First-principles data

With GGA-PBEsol, we obtain for AuFe$_4$Tb [No. 216] a unit cell volume of 338.9 Å³ and a number of atoms in the cell of 24.